Computed values

## Al1 La1 Ru2 (R-3m)
r2SCAN meta-GGA results
remark: the magnetic order is undecided
total spin moment per formula unit: 1.3 μB

## Pt4 Sc1 Sn5 (P-6m2)
DFT (PBEsol) results
total spin moment: 0.00 μB per formula unit

## Br6 Mn1 Ru1 (C2/m)
mBEEF results
remark: another spin order may be lower
total magnetic moment: 6.76 μB/formula unit

## ZrBeB4 (Cmmm)
DFT (PBE) results
total spin moment per formula unit: 0.00 μB

## KHgSbSe3 (P21/c)
r2SCAN+rVV10 results
net magnetic moment: 0.00 μB per formula unit

## layered Li<sub>2</sub>MnO<sub>3</sub> (C2/m)
HSE03 results
total magnetic moment: 0.00 μB/formula unit

## Cu1 Ge1 N1 O1 (Pmc2<sub>1</sub>)
r2SCAN+rVV10 results
total spin moment per formula unit: 0.00 μB

## Mg2VPN4 (Fmm2)
vdW-DF-C09 results
total spin moment: 0.00 μB/formula unit

## HfZn5 (Cmmm)
r2SCAN meta-GGA results
magnetic moment: 0.00 μB per formula unit

## B1 Te2 Ti6 (P-62m)
r2SCAN meta-GGA results
net magnetic moment: 1.15 μB/formula unit

## C2 Sc1 V1 (P-6m2)
DFT-LDA results
magnetic moment per formula unit: 0.00 μB

## Mg3 Mn1 Pt4 (Pmma)
r2SCAN meta-GGA results
net moment: 0.00 μB per formula unit